Simulation summary

| Crystal | Symmetry | System | lab value | Theory | Remark | Result |
|---|---|---|---|---|---|---|
| SrLa2PtO5 | P4/mbm | - | - | r²SCAN | - | magnitude of C_Q(La) 32.9 MHz; position of the highest-frequency peak in the lanthanum NQR spectrum 6.39 MHz |
| (111)-oriented gold surface | - | - | Au (fcc, Fm-3m): mean surface energy = 1.4 J/m² | r²SCAN+rVV10 | - | surface formation energy 1.20 J m-2 |
| Sr2ThHfP4 | P2/m | - | - | r²SCAN+rVV10 | - | Re(ε) at 633 nm 9.6; imaginary part of the dielectric constant at a wavelength of 633 nm 12 |
| Cu16Fe8CrSi7Se32 | C2 | - | - | r²SCAN | - | volumetric mass density 5.22 g cm⁻³; cohesion energy 3.76 eV per atom |
| Sr2ZnO2Br2 | C2/m | (100) in-plane biaxial strain of -1% | - | r²SCAN | without LO-TO splitting | maximum zone-center phonon frequency (no LO-TO splitting) 692 cm⁻¹ |
| Cs2TlCl3 | Immm | - | - | mTASK | doubtful | electron effective mass 0.88 mₑ |
| HgRhNiIn | F-43m | - | - | MS-B86bl | - | density of states within about 0.2 eV of the Fermi energy 0.639 states/eV per atom; average electron speed at the Fermi level 4.426 10⁵ m/s |
| CdAl4As4Se | R3m | As on Se's site | - | r²SCAN with HSE06 band edges | further charges may be stable | acceptor ionization energy (0/-) 0.72 eV; charge-state transition level (0/-) under the CBM 1.52 eV |
| orthorhombic Ba2SiO4 | Pnma | - | - | r²SCAN | - | fixed-lattice dE_VBM/dT at 300 K 0.71 meV/K; zero-point shift ΔE_VBM without lattice expansion 343 meV; VB edge energy shift ΔE_v at 300 K excluding lattice expansion 477 meV |
| Y4Ru3Zn | P4/mmm | - | - | r²SCAN | - | temperature coefficient of resistivity at 300 K 0.35 % per K; resistivity ρ at T = 77 K 2.3 μΩ·cm; resistivity of a 8 nm nanowire along the most favorable of the three axes at 300 K 20 μΩ·cm; current-weighted average electron MFP ⟨ℓ⟩ at 300 K 13 nm; transport relaxation time τ_tr (Drude model, 300 K) 19 fs; Wiedemann–Franz estimate of κ_e at T = 300 K 57 W/(m·K) |
| Tl3U2NpS6 | C2/m | - | - | r²SCAN+rVV10 | - | electron effective mass 0.40 mₑ |
| SrAu6Si | R-3m | - | - | r²SCAN | - | strontium electric field gradient (V_zz) -3.73 ×10²¹ V/m²; Sr quadrupolar asymmetry parameter η_Q 0.00; magnitude of C_Q(Sr) 27.5 MHz; position of the highest-frequency peak in the strontium NQR spectrum 4.58 MHz; silicon electric field gradient (V_zz) 4.81 ×10²¹ V/m²; Si quadrupolar asymmetry parameter η_Q 0.00 |
| Rb3Ce(AsO4)2 | P-3m1 | - | - | r²SCAN+U | - | mean atomic volume 18.1 A^3/atom |
| ZrSi2(010) on top of BaAu2O4(112) | - | - | - | r²SCAN+rVV10 | - | minimum interfacial distance 1.91 Å |
| Sr2HfRuO6 | Fm-3m | - | - | r²SCAN | - | DOS(E_F) 0.25 per eV per atom |
| La2AgAu3 | Fmmm | - | - | r²SCAN | - | CIE 1976 lightness 78; CIE 1976 a* coordinate 2; CIELAB b* 7; C* value in CIELAB color space 8 |